Computed values

## C-face 3C-SiC(111) terminated with 2/3 ML CN and 1/3 ML As under +2.5% strain
VASP (PBE) results
remark: counted from the hydrogen-terminated face
induced surface stress Δσs: -6.90 N/m

## (111)-oriented silicon with a mixed monolayer (⅓ I, ⅔ CH3) under an applied strain of −1.5%
DFT (PBEsol) results
remark: counted from the hydrogen-terminated face
induced surface stress Δσs: -0.628 N/m